First-principles data

crystal  symmetry  method  result
Cd3S2Se  P-3m1  MACE-MPA-0 (machine-learned potential)  unit cell volume 130.8 Å³; number of atoms in the cell 6; volume per atom 21.79 Å³
Al5InN6  #8  r2SCAN  unit cell volume (24 atoms) 268.2 Å³; volume per atom 11.17 Å³
HfSi2GeO8  #2  r2SCAN  cell volume 110.8 Å³; number of atoms in the cell 12
LuSF  #198  r2SCAN  volume of the unit cell (Z = 4) 213.6 Å³
La8Mg2P3S6  P2/m  r2SCAN+rVV10  conventional cell volume (Z = 2) 937.8 Å³; volume per atom 24.68 Å³
SnO2 (tin dioxide)  #180  optB86b-vdW  volume of the unit cell (Z = 3) 204.5 Å³
BiSb5S2Te7  #8  r2SCAN+D3(BJ)  cell volume V (Z = 2) 939.8 Å³; volume per atom 31.33 Å³
PrZn3  Pnma  r2SCAN  unit cell volume (Z = 4) 313.9 Å³